In5As3Sb2 in I-4m2, #119 by GGA-PBEsol => volume of the unit cell 613.1 Å³, number of atoms in the cell 20
half-Heusler MgPtSb by LDA => volume of the unit cell 241.1 Å³, number of formula units Z 4
LiAlSi in F-43m, #216 by r²SCAN => volume of the unit cell (Z = 4) 207.2 Å³
In2PAs in P-4m2, #115 by r²SCAN => volume of the unit cell 216.7 Å³, number of atoms in the cell 8
orthorhombic perovskite rubidium niobate by r²SCAN => volume of the unit cell (10 atoms) 137.9 Å³
Sc2BiSbO8 in Immm, #71 by LDA => volume of the unit cell 288.4 Å³, number of formula units Z 2
PdPt2AgO6 in Cmmm, #65 by PET-MAD-S 1.6 (machine-learned potential) => volume of the unit cell 232.5 Å³, number of atoms in the cell 20
RbKFe4O8 in P312, #149 by r2SCAN+U => volume of the unit cell 236.3 Å³, number of formula units Z 1